DFT results

According to r2SCAN + spin-orbit coupling, triclinic C12H19NOZn (P-1) has a spin-splitting energy ΔE (VB) of 0.00 meV, a linear spin-splitting coefficient for holes of 0.00 eV Å, a spin splitting of the conduction band of 0.00 meV and a spin-splitting parameter α of the conduction band of 0.00 eV Å.

At the r2SCAN + spin-orbit coupling level, orthorhombic NaLiCdBr4 (Imma) shows a spin-splitting energy ΔE (VB) of 0.00 meV, a linear spin-splitting coefficient for holes of 0.00 eV Å, a spin splitting of the conduction band of 0.00 meV and a spin-splitting parameter α of the conduction band of 0.00 eV Å.

At the r2SCAN + spin-orbit coupling level, monoclinic C5H4O4N2 (P2_1) shows a spin-splitting energy ΔE (VB) of 0.00 meV and a spin splitting of the conduction band of 0.00 meV.

According to r2SCAN + spin-orbit coupling, CdAu2F8 (P4/mcc) has a spin-splitting energy ΔE (VB) of 0.00 meV, a linear spin-splitting coefficient for holes of 0.00 eV Å, a spin splitting of the conduction band of 0.00 meV and a spin-splitting parameter α of the conduction band of 0.00 eV Å.

At the r2SCAN + spin-orbit coupling level, orthorhombic TlTaWO6 (Ima2) shows a spin-splitting energy ΔE (VB) of 15 meV and a spin splitting of the conduction band of 53 meV.

At the r2SCAN + spin-orbit coupling level, orthorhombic CsCuS (Cmcm) shows a spin-splitting energy ΔE (VB) of 0.00 meV, a linear spin-splitting coefficient for holes of 0.00 eV Å, a spin splitting of the conduction band of 0.00 meV and a spin-splitting parameter α of the conduction band of 0.00 eV Å.

At the r2SCAN + spin-orbit coupling level, monoclinic Li2Pt(OH)6 (P2_1/c) shows a spin-splitting energy ΔE (VB) of 0.00 meV, a linear spin-splitting coefficient for holes of 0.00 eV Å, a spin splitting of the conduction band of 0.00 meV and a spin-splitting parameter α of the conduction band of 0.00 eV Å.

According to r2SCAN + spin-orbit coupling, monoclinic C11H14Cl3NO6 (P2_1) has a spin-splitting energy ΔE (VB) of 4 meV and a spin splitting of the conduction band of 0.00 meV.

At the r2SCAN + spin-orbit coupling level, Li2CdZrSe4 (P2/m) shows a spin-splitting energy ΔE (VB) of 0.00 meV, a linear spin-splitting coefficient for holes of 0.00 eV Å, a spin splitting of the conduction band of 0.00 meV and a spin-splitting parameter α of the conduction band of 0.00 eV Å.

At the r2SCAN + spin-orbit coupling level, C18H32Cl2N12O4Zn (P-1) shows a spin-splitting energy ΔE (VB) of 0.00 meV, a linear spin-splitting coefficient for holes of 0.00 eV Å, a spin splitting of the conduction band of 0.00 meV and a spin-splitting parameter α of the conduction band of 0.00 eV Å.

According to r2SCAN + spin-orbit coupling, hexagonal CsAuCl2 (P6_3/mmc) has a spin-splitting energy ΔE (VB) of 0.00 meV, a linear spin-splitting coefficient for holes of 0.00 eV Å, a spin splitting of the conduction band of 0.00 meV and a spin-splitting parameter α of the conduction band of 0.00 eV Å.

At the r2SCAN + spin-orbit coupling level, tetragonal ordered Rb1.5K0.5S (P-4m2) shows a spin-splitting energy ΔE (VB) of 0.00 meV and a spin splitting of the conduction band of 0.00 meV.

According to r2SCAN + spin-orbit coupling, rhombohedral TlAgB2Br8 (R-3) has a spin-splitting energy ΔE (VB) of 0.00 meV, a linear spin-splitting coefficient for holes of 0.00 eV Å, a spin splitting of the conduction band of 0.00 meV and a spin-splitting parameter α of the conduction band of 0.00 eV Å.

At the r2SCAN + spin-orbit coupling level, orthorhombic ordered ZnSn0.5Si0.5N2 (Pmn2_1) shows a spin-splitting energy ΔE (VB) of 0.00 meV and a spin splitting of the conduction band of 0.00 meV.

At the r2SCAN + spin-orbit coupling level, hexagonal Na6WN4 (P6_3mc) shows a spin-splitting energy ΔE (VB) of 0.00 meV and a spin splitting of the conduction band of 0.00 meV.

According to r2SCAN + spin-orbit coupling, orthorhombic K2Li(SCN)3 (Pna2_1) has a spin-splitting energy ΔE (VB) of 0.00 meV and a spin splitting of the conduction band of 3 meV.